{"compound": "WRh2", "space_group": "Cmcm", "method": "PBEsol+DMFT", "γ [mJ/(mol K²)]": 4.575}
{"compound": "Fe2Mn", "space_group": "C2/m", "system": "+3% [010] uniaxial strain", "method": "PBEsol+DMFT", "γ [mJ/(mol K²)]": 27.048}
{"compound": "SrNiAl2", "space_group": "Cmcm", "method": "r2SCAN meta-GGA", "energy above the hull (EAH) [meV per atom]": 22, "cohesive energy (E_coh) [eV per atom]": 3.85, "density of states at the Fermi level [per eV per atom]": 0.49, "Sommerfeld parameter γ from the bare DOS at EF [mJ/(mol K²)]": 4.60, "density [g/cm^3]": 3.99}
{"compound": "SrGa2P2", "space_group": "P63/mmc", "method": "r2SCAN meta-GGA", "S(298.15 K) [J/(mol K)]": 151.85}
{"compound": "La4PSe3", "space_group": "Cmmm", "method": "r2SCAN+rVV10", "energy above the hull (EAH) [meV per atom]": 2, "cohesive energy (E_coh) [eV per atom]": 5.78, "density of states at the Fermi level [per eV per atom]": 0.47, "Sommerfeld parameter γ from the bare DOS at EF [mJ/(mol K²)]": 8.88, "density [g/cm^3]": 6.10}
{"compound": "Ti2HfSb", "space_group": "P4/mmm", "method": "PBEsol+DMFT", "γ [mJ/(mol K²)]": 12.040}
{"compound": "ScRh4PdGa2", "space_group": "P4/mmm", "method": "r2SCAN meta-GGA", "energy above the hull (EAH) [meV per atom]": 80, "cohesive energy (E_coh) [eV per atom]": 5.11, "density of states at the Fermi level [per eV per atom]": 0.75, "Sommerfeld parameter γ from the bare DOS at EF [mJ/(mol K²)]": 14.08, "density [g/cm^3]": 10.09}
{"compound": "SrRhZnGa", "space_group": "R3m", "method": "r2SCAN meta-GGA", "energy above the hull (EAH) [meV per atom]": 61, "cohesive energy (E_coh) [eV per atom]": 3.41, "density of states at the Fermi level [per eV per atom]": 0.45, "Sommerfeld parameter γ from the bare DOS at EF [mJ/(mol K²)]": 4.24, "density [g/cm^3]": 6.08}
{"compound": "NbAu2", "space_group": "P6/mmm", "system": "(10-10) surface, 4.0 Å film", "method": "PBEsol+DMFT", "γ [mJ/(mol K²)]": 10.176}
{"compound": "HfMoAg", "space_group": "P4/nmm", "method": "r2SCAN meta-GGA", "energy above the hull (EAH) [meV per atom]": 35, "cohesive energy (E_coh) [eV per atom]": 5.04, "density of states at the Fermi level [per eV per atom]": 0.44, "Sommerfeld parameter γ from the bare DOS at EF [mJ/(mol K²)]": 3.09, "density [g/cm^3]": 11.87, "ΔEf with SOC [eV per atom]": -0.088}
{"compound": "Ta2PTe2", "space_group": "R-3m", "method": "r2SCAN+rVV10", "energy above the hull (EAH) [meV per atom]": 87, "cohesive energy (E_coh) [eV per atom]": 5.64, "density of states at the Fermi level [per eV per atom]": 0.38, "Sommerfeld parameter γ from the bare DOS at EF [mJ/(mol K²)]": 4.50, "density [g/cm^3]": 9.32, "ΔEf with SOC [eV per atom]": -0.579}
{"compound": "Ti6CN", "space_group": "P-31c", "method": "r2SCAN+DMFT at 600 K with a fixed double counting", "minimum of the magnetic-ion character at the VBM and at the CBM (DMFT, 0 if gapless or if the gap is set by a wide band) [%]": 0.00, "electronic heat capacity coefficient by DMFT [mJ/(mol K²)]": 17.28}